Calculated properties

[DFT (r2SCAN)] VMo2Al [Ama2]: wavelength (dip in reflectance) = 400 nm, reflectance (dip in reflectance) = 56 %
[DFT (r2SCAN)] cubic Mg1 S8 Y6 [#225]: wavelength (dip in reflectance) = 460 nm, reflectance (dip in reflectance) = 4 %
[DFT (r2SCAN)] rhombohedral Se2 Sn1 Ti1 [#166]: wavelength (dip in reflectance) = 700 nm, reflectance (dip in reflectance) = 48 %
[DFT (r2SCAN)] cubic Bi1 Mg1 Rh1 [#216]: wavelength (dip in reflectance) = 420 nm, reflectance (dip in reflectance) = 25 %
[DFT (r2SCAN)] hexagonal Ga5 Ir1 Zr3 [#189]: wavelength (dip in reflectance) = 420 nm, reflectance (dip in reflectance) = 49 %
[DFT (r2SCAN)] cubic Au2 Bi1 Y1 [#225]: wavelength (dip in reflectance) = 580 nm, reflectance (dip in reflectance) = 62 %
[DFT (r2SCAN)] hexagonal Al1 Ni1 Tm1 [#189]: wavelength (dip in reflectance) = 670 nm, reflectance (dip in reflectance) = 47 %
[DFT (r2SCAN)] hexagonal In1 Ni3 Sn5 [#191]: wavelength (dip in reflectance) = 440 nm, reflectance (dip in reflectance) = 57 %
[r²SCAN+U] tetragonal Cr4 O8 Rb1 [#87]: wavelength (dip in reflectance) = 650 nm, reflectance (dip in reflectance) = 6 %
[DFT (r2SCAN)] Zr4C2PS [P-6m2]: wavelength (dip in reflectance) = 540 nm, reflectance (dip in reflectance) = 37 %
[DFT (r2SCAN)] monoclinic As4 Ba3 Pd4 [#12]: wavelength (dip in reflectance) = 450 nm, reflectance (dip in reflectance) = 29 %
[DFT (r2SCAN)] Ca2LaMg9 [R-3m]: wavelength (dip in reflectance) = 520 nm, reflectance (dip in reflectance) = 60 %
[DFT (r2SCAN)] tetragonal Ru2 Y1 Zr1 [#123]: wavelength (dip in reflectance) = 460 nm, reflectance (dip in reflectance) = 44 %
[DFT (r2SCAN)] tetragonal Mo2 Nb1 V5 [#139]: wavelength (dip in reflectance) = 430 nm, reflectance (dip in reflectance) = 53 %
[DFT (r2SCAN)] tetragonal Nb1 Ni2 Zn1 [#123]: wavelength (dip in reflectance) = 430 nm, reflectance (dip in reflectance) = 44 %
[r²SCAN+rVV10] hexagonal Bi2 Ru1 Sn6 [#189]: wavelength (dip in reflectance) = 500 nm, reflectance (dip in reflectance) = 64 %